We ran r²SCAN on PbCu₂SrSb₂ (P-3m1) and found that its density of states within about 0.2 eV of the Fermi level is 0.153 states/eV per atom, its shear modulus (Hill average) is 29.70 GPa, its Young's modulus (Hill average) is 75.75 GPa, its elastic constant C11 is 114.0 GPa, its elastic constant C12 is 48.92 GPa and its elastic constant C13 is 33.82 GPa.

When L1₁-ordered CuPt (+3% biaxial strain in the (11-20) plane) is calculated with LDA, the density of states within about 0.2 eV of the Fermi level is 0.452 states/eV per atom and the mean Fermi velocity is 7.236 10⁵ m/s.

When MoHf₈ (I4/mmm) is calculated with vdW-DF-C09, the density of states within about 0.2 eV of the Fermi level is 1.482 states/eV per atom.

When WN₂ (R-3m) is calculated with HSE06, the density of states within about 0.2 eV of the Fermi level is 0.240 states/eV per atom, the mean Fermi velocity is 5.645 10⁵ m/s, the shear modulus (Hill average) is 62.54 GPa, the Young's modulus (Hill average) is 177.3 GPa, the elastic constant C11 is 449.2 GPa and the elastic constant C12 is 309.2 GPa.

When Cd4HgO5 (I4/m) is calculated with MS-PBEl, the density of states within about 0.2 eV of the Fermi level is 0.143 states/eV per atom.

When SnReS4 (Cm) is calculated with r2SCAN+rVV10, the density of states within about 0.2 eV of the Fermi level is 0.158 states/eV per atom.

When Mn₂B (I4/mcm) is calculated with HSE06, the density of states within about 0.2 eV of the Fermi level is 0.462 states/eV per atom.

We ran optPBE-vdW on Ag₃Co₆Ru (P3m1) and found that its density of states within about 0.2 eV of the Fermi level is 0.846 states/eV per atom, its spin polarisation near the Fermi level is -38.92 % and its largest spin moment on one atom is 1.717 μB.

We ran PBEsol+SOC on Ni₂Fe₂CoMn (P2/m) (on the lattice of MnCoPt2Ni2) and found that its density of states within about 0.2 eV of the Fermi level is 1.113 states/eV per atom, its largest spin moment on one atom is 3.219 μB and its largest orbital moment on one atom, in size is 0.087 μB.

We ran rev-vdW-DF2 on Ru₄Cs₂As₃P (Amm2) and found that its density of states within about 0.2 eV of the Fermi level is 0.564 states/eV per atom.

We ran r²SCAN on the (110) surface of CrNi5Zn4 (P4/mmm) (7.3 Å film) (remark: doubtful) and found that its density of states within about 0.2 eV of the Fermi level is 0.582 states/eV per atom.

When PdNiAgIn2 (P3m1) (at 8 GPa) is calculated with r²SCAN, the density of states within about 0.2 eV of the Fermi level is 0.495 states/eV per atom, the Drude plasma energy (mean over directions) is 6.647 eV, the Drude plasma energy (in the basal plane) is 6.939 eV, the Drude plasma energy (along c) is 6.021 eV, the resistivity times mean free path, ρλ (mean over directions) is 8.924 10⁻¹⁶ Ω m² and the resistivity times mean free path, ρλ (in the basal plane) is 8.619 10⁻¹⁶ Ω m².

When MgCr₄ (I4/m) is calculated with LDA, the density of states within about 0.2 eV of the Fermi level is 0.876 states/eV per atom.

When CrZr₂N (P6₃/mmc) is calculated with r²SCAN (remark: not the ground state), the density of states within about 0.2 eV of the Fermi level is 0.607 states/eV per atom, the spin polarisation near the Fermi level is 21.79 % and the largest spin moment on one atom is 3.296 μB.

We ran r²SCAN on the (11-20) face of Ga₂Pt₂SrBa (P-3m1) (8.7 Å film) and found that its density of states within about 0.2 eV of the Fermi level is 0.607 states/eV per atom.

We ran GAM on BaCuInSn2 (Imm2) (on the lattice of BaPtInSn2) and found that its density of states within about 0.2 eV of the Fermi level is 0.331 states/eV per atom.